DFT (PBEsol) run on Hg3ZnS2Te2 in Cm, monoclinic finished: cell volume = 446.5 Å³, number of formula units Z = 2
DFT (PBEsol) run on Ta3Nb2Au in P4/mmm, tetragonal finished: cell volume (6 atoms) = 105.0 Å³
r²SCAN+U run on Sr4V4O11 in Pm, monoclinic finished: cell volume (Z = 1) = 236.4 Å³
r2SCAN meta-GGA run on BaAgF6 in R-3m, rhombohedral finished: cell volume (hexagonal axes) = 355.0 Å³, number of formula units Z = 3, volume per atom = 14.79 Å³
PET-MAD-S 1.6 (machine-learned potential) run on rhombohedral Sb in R-3m finished: cell volume (hexagonal axes, 6 atoms) = 190.1 Å³
r²SCANh run on NaMnF3 in Pnma finished: cell volume = 249.0 Å³, number of formula units Z = 4
PET-OMAD-S (machine-learned potential) run on KNbO2 in P63/mmc finished: cell volume = 99.43 Å³, number of atoms in the cell = 8
r2SCAN meta-GGA run on CdTe2O5 in C2/c, monoclinic finished: cell volume (32 atoms) = 508.2 Å³